Calculated properties

With r²SCAN+U, we obtain for SnGa2FeO6 (P1) an other spins edge below the valence band top of 1.10 eV and an other spins edge above the conduction band bottom of 0.13 eV.
With r2SCAN meta-GGA, we obtain for Zr3Tl2OF12 (R-3m) an isochoric specific heat at 298 K of 0.410 J/(g K).
With r2SCAN meta-GGA, we obtain for Sc2CoNiAl (Imm2) a shear modulus of 48.0 GPa, a Young's modulus of 127 GPa, a Poisson ratio of 0.32, a density of 4.93 g/cm³, a hydrostatic bulk modulus of 120 GPa and a universal anisotropy index of 0.82.
With r²SCAN+rVV10, we obtain for TiCoTe4 (P2/m) a volume of 25.4 Å³ per atom.
Calculations on Co3FeMn4 (Immm) with r2SCAN meta-GGA yield a shear modulus of 93.5 GPa, a Young's modulus of 232 GPa, a Poisson ratio of 0.24, a density of 7.76 g/cm³, a hydrostatic bulk modulus of 150 GPa and a universal anisotropy index of 0.80.
Calculations on holes in CuScZrS4 (Imma) with HSE06+SOC yield a Seebeck coefficient at 300 K (doping 1e+18 per cm³) of 520 μV/K, a Seebeck coefficient at 300 K (doping 1e+19 per cm³) of 328 μV/K, a Seebeck coefficient at 300 K (doping 1e+20 per cm³) of 160 μV/K and a Seebeck coefficient at 300 K (doping 1e+21 per cm³) of 45 μV/K.
Calculations on kröhnkite-type Na2Cd(SeO4)2·2H2O with r2SCAN meta-GGA yield a rms displacement at 298 K (H, a) of 0.186 Å, a rms displacement at 298 K (H, b) of 0.164 Å, a rms displacement at 298 K (H, c) of 0.188 Å, a rms displacement at 298 K (Se, a) of 0.105 Å, a rms displacement at 298 K (Se, b) of 0.106 Å and a rms displacement at 298 K (Se, c) of 0.098 Å.
With HSE06 hybrid DFT, we obtain for the Si_Zr–Ta_Zr pair in monoclinic ZrO2 (remark: shallow levels aren't counted) a highest stable charge of 2 e.
Calculations on Al34.8La5.2O60 glass with r²SCAN+rVV10 (remark: a learned potential made the glass) yield a density of 3.699 g/cm³, a Young's modulus of 128.670 GPa, a mean coordination of the cations of 4.829, a mean bond length of 1.937 Å and a formation energy of -3.302 eV/atom.
Calculations on Cu4Th3P4O2 (I4/mmm) with r2SCAN meta-GGA yield an energy of formation of -1.63 eV per atom.
Calculations on LiI (P63mc) with r²SCAN+rVV10 yield a mean phonon frequency (Li) of 278 cm-1 and a mean phonon frequency (I) of 59 cm-1.
With r²SCAN+U+rVV10 and HSE06, we obtain for MoOF3 (Cm) an elastic constant (C44) of 27.5 GPa, an elastic constant (C55) of 113 GPa, an elastic constant (C66) of 27.0 GPa, an elastic constant (C15) of 28.2 GPa, an elastic constant (C25) of -0.6 GPa and an elastic constant (C35) of 29.8 GPa.